Within r2SCAN, the (010) surface of La2ZnO4 [C2/m] (ending in La2ZnO4 over La2ZnO4) is found to have a position of filled surface states above the valence band edge of 0.12 eV, a bulk CBM minus lowest unoccupied surface-state energy of 0.18 eV and an azimuthally averaged tensile surface stress of 0.8 N/m.